Simulation summary

## Ag4Cu4Bi3Sb (P-43m, no. 215)
r2SCAN results
volume of the conventional unit cell (12 atoms): 247.2 Å³

## Pb3SeTe2 (Immm, no. 71)
PBEsol results
volume of the conventional unit cell: 380.8 Å³
number of atoms in the cell: 12
volume per atom: 31.73 Å³